DFT results

r2SCAN+U+rVV10 run on Ag2CoI4 [I-42m] finished: calculated minimum vertical gap between the valence and conduction bands = 2.09 eV, calculated band gap in the presence of spin-orbit coupling = 1.80 eV
PBEsol+SOC run on TaAs [I41md], uniaxially strained by +2% along [100] finished: calculated band gap Eg = 0.00 eV
r2SCAN with spin–orbit coupling run on AgMgGaF6 [P-31c], hole carriers (remark: The holes are so heavy that they may hop rather than move in bands, which the calculation assumes) finished: thermoelectric power at 600 K and a carrier density of 1e+18 cm⁻³ = 853 μV K⁻¹, thermoelectric power at 600 K and a carrier density of 1e+19 cm⁻³ = 654 μV K⁻¹, thermoelectric power at 600 K and a carrier density of 1e+20 cm⁻³ = 456 μV K⁻¹, thermoelectric power at 600 K and a carrier density of 1e+21 cm⁻³ = 256 μV K⁻¹
GGA-PBEsol run on Al2SiGeP2 [Cm] (remark: doubtful) finished: mean clamped-ion dielectric constant = 10.77, directionally averaged long-wavelength refractive index = 3.281
r2SCAN+rVV10 run on InAl3Sb4 [P-43m] finished: one-dimensional r.m.s. amplitude of vibration of indium atoms at 0 K = 0.042 Å, one-dimensional r.m.s. amplitude of vibration of aluminum atoms at 0 K = 0.055 Å, one-dimensional r.m.s. amplitude of vibration of antimony atoms at 0 K = 0.040 Å
r²SCAN run on CaBi [P63/mmc] finished: cell volume per atom = 34.8 Å^3/atom
SevenNet-l3i5 (machine-learned potential) run on CdPtH6 [R-3] finished: elastic constant C44 = 2.69 GPa, Poisson's ratio νH in the Hill approximation = 0.411, longitudinal sound velocity vl (polycrystalline) = 1.944 km/s, speed of sound (shear waves, polycrystal) = 0.754 km/s, elastic Debye temperature θD = 116.7 K
r²SCAN run on Ca5Ga2N4 [Cmce], absolute temperature 300 K finished: phonon frequency at 50% of cumulative κ_lat (grain size 100 nm) = 80 cm⁻¹, phonon frequency at 90% of cumulative κ_lat (grain size 100 nm) = 229 cm⁻¹
r2SCAN+rVV10 run on zinc tin antimonide (100) on top of cadmium telluride (100), fit 2 finished: work of separation W_sep = 1.07 J m-2, smallest atom-to-atom distance between the two slabs = 2.69 Å
MS2 run on MnNi [P4/mmm] finished: ΔEf = -0.22 eV/atom
CAM-B3LYP run on Mg2Zn3S3Te2 [R3m], uniaxially strained by +2% along [1-100] (remark: doubtful: the k-mesh, or the interpolation on it, may be too coarse) finished: calculated band gap Eg = 4.80 eV
r2SCAN+rVV10 with HSE06 band edges run on beryllium telluride (110) covered by silver(110) (remark: this method failed a lab check: a barrier's change between two metals on one substrate) finished: n-type barrier height = 1.44 eV, p-type barrier height = 0.942 eV
r²SCAN run on BaMgTe2O7 [Ama2] finished: one-dimensional r.m.s. amplitude of vibration of barium atoms at 298 K = 0.088 Å, one-dimensional r.m.s. amplitude of vibration of magnesium atoms at 298 K = 0.077 Å, one-dimensional r.m.s. amplitude of vibration of tellurium atoms at 298 K = 0.068 Å, one-dimensional r.m.s. amplitude of vibration of oxygen atoms at 298 K = 0.091 Å
r2SCAN+rVV10 run on PmPo [Fm-3m] finished: unscreened free-electron (Drude) plasma energy = 5.43 eV, energy of the lowest plasmon mode = 10.12 eV, quasi-static Q_LSPR (−ε1/ε2) at 633 nm = 0.03, opaque-surface solar absorptance α_sol = 49 %, daylight transmittance of a 10 nm film = 74 %, absorptive part ε2 of the interband dielectric function averaged from 800 to 2500 nm = 3.6
r²SCAN run on VPt3 [Pm-3m] finished: bulk modulus K = 251 GPa
GGA-PBEsol run on GaAl2PAs2 [I-4m2] finished: minimum optical phonon frequency ω_min at the Γ point (imaginary modes negative) = 77.61 cm⁻¹, mean clamped-ion dielectric constant = 10.19, average lattice thermal conductivity at room temperature = 28.16 W/m·K, κL (⊥ c, 300 K) = 32.17 W/m·K, average lattice thermal conductivity of the isotopically pure crystal at room temperature = 28.55 W/m·K, directionally averaged long-wavelength refractive index = 3.193
SevenNet-l3i5 (machine-learned potential) run on Ir6SnGe [P4/nbm] finished: ΔEf = -0.03 eV/atom
r²SCAN run on α-quartz SiO2, O-site vacancy adjacent to As replacing Si (remark: the host may rearrange around As_Si–v_O(+2); As_Si–v_O(+2) may not be converged) finished: binding energy (energy released on pairing) for As_Si^• + V_O^• → (As_Si-V_O)^•• = 1.71 eV
HSE run on Li4PbSb2 [R-3m] finished: minimum optical phonon frequency ω_min at the Γ point (imaginary modes negative) = 47.76 cm⁻¹
r²SCAN run on YAlO2S [P4mm] finished: shortest Al–O bond length = 1.90 Å, shortest Y–O bond length = 2.27 Å, shortest Al–S bond length = 2.28 Å
r²SCAN run on LuRe2 [P63/mmc] finished: mean onsite force constant of the lutetium atoms = 159 N/m, mean onsite force constant of the rhenium atoms = 216 N/m
HSE run on baddeleyite-type TiO2 [P21/c], interstitial O finished: E(+1/+2) - E_VBM = 1.02 eV, E_CBM - E(+1/+2) = 2.82 eV, E(0/+1) - E_VBM = 1.24 eV, E_CBM - E(0/+1) = 2.59 eV, E(−2/0) - E_VBM = 2.33 eV, E_CBM - E(−2/0) = 1.51 eV
r2SCAN+U run on CrV5(PO4)6 [P1] finished: elastic stiffness C44 = 62.1 GPa, elastic stiffness C55 = 45.6 GPa, elastic stiffness C66 = 54.7 GPa, elastic stiffness C14 = -8.9 GPa, elastic stiffness C15 = -7.8 GPa, elastic stiffness C16 = -11.4 GPa
r2SCAN+D3(BJ) run on AlPOSe3 [P1] finished: static relative permittivity = 7.2
r2SCAN shifted to the HSE06 gap run on brannerite-type ZnV2O6 finished: optical absorption edge at 1 μm⁻¹ (direct transitions only) = 3.86 eV, calculated onset energy in excess of the band gap Eg = 0.04 eV, optical absorption edge at 10 μm⁻¹ (direct transitions only) = 4.35 eV, α_dir(589 nm) = 0.00 per μm, photovoltaic efficiency limit of a 0.5 μm film from direct optical transitions = 0.1 %
r²SCAN run on Hf4C3As [P63/mmc], (10-10) surface finished: surface energy = 2.05 J m-2
r2SCAN+rVV10 run on RuGa2(001) on top of MgO2H2(0001) finished: ideal work of separation = 0.372 J m-2, shortest nearest-neighbour distance across the interface = 2.43 Å, interface dipole = 0.844 eV
r²SCAN run on Pd3PtGe4 [Pm] finished: palladium 4d density of states at the Fermi energy per eV per palladium atom = 0.18, platinum 5d density of states at the Fermi energy per eV per platinum atom = 0.20, germanium 4s density of states at the Fermi energy per eV per germanium atom = 0.078, germanium 4p density of states at the Fermi energy per eV per germanium atom = 0.23
r²SCAN run on TlCuPS3 [P21/c] finished: electron density-of-states effective mass = 0.97 m₀, conduction-band effective DOS at room temperature = 2.4e+19 cm⁻³, energy distance from the lowest conduction band to the next = 0.00 eV, effective mass of a hole (m*h) = 4.9 m₀, effective hole mass for density of states calculations = 9.3 m₀, VB effective density of states at room temperature = 7.2e+20 cm⁻³
optB86b-vdW run on La4Sn2I3 [P-3m1] finished: sliding energy barrier = 1.40 meV Å⁻², interlayer sliding barrier (at the harder gap if there are two) = 1.40 meV Å⁻²
r²SCAN run on Sr2CaAl2P4 [C2/m] finished: aluminum 3p occupation number per atom = 1.9, phosphorus 3p occupation number per atom = 4.5, band center ε_3p − E_VBM of occupied P states = -2.47 eV
GGA-PBEsol run on Ti3Pd2Ni2P4 [Pm], on the lattice of Zr3Pd2Ni2P4 finished: average DOS within approximately ±0.4 eV of the Fermi level = 0.515 states/eV per atom